Calculated properties

W3CrO12 in I4mm was studied in DFT (LDA), where its volume of the unit cell equals 421.8 Å³, its number of atoms in the cell equals 32 and its volume per atom equals 13.18 Å³.

Within DFT-PBEsol, rock-salt GaTe is found to have a cell volume V (Z = 4) of 194.7 Å³ and a volume per atom of 24.33 Å³.

Within DFT-PBE, TaRu3 in Pm-3m is found to have a cell volume V (4 atoms) of 59.18 Å³.

Within DFT-PBEsol, Co2Pd4Ni3 in C2/m is found to have a unit cell volume (18 atoms) of 224.0 Å³.

spinel MgV2O4 was studied in DFT-PBEsol (remark: not the ground state), where its unit cell volume (Z = 8) equals 581.1 Å³.

Cs2Te3 in Immm was studied in r2SCAN+rVV10, where its volume of the conventional unit cell equals 430.0 Å³ and its number of atoms in the cell equals 10.

Within r2SCAN+U, triclinic FeVO4 in P-1 is found to have a volume of the conventional unit cell (36 atoms) of 468.0 Å³.

Within DFT-HSE06, WAl8 in I4/mmm is found to have a unit-cell volume (Z = 2) of 284.7 Å³.

Within DFT-r2SCAN, RbAlTi3O8 in Cm is found to have a unit cell volume (26 atoms) of 297.7 Å³.

NaAgClBr in R3m was studied in PET-MAD-S 1.6 (machine-learned potential), where its conventional cell volume (hexagonal axes, Z = 3) equals 282.8 Å³.

CaMgSn2O6 in Imm2 was studied in rigid-ion Morse (force field), where its cell volume (Z = 2) equals 239.2 Å³.

Within MACE-MPA-0 (machine-learned potential), rutile-type PdF2 in P42/mnm is found to have a cell volume V of 87.37 Å³, a number of formula units Z of 2 and a volume per atom of 14.56 Å³.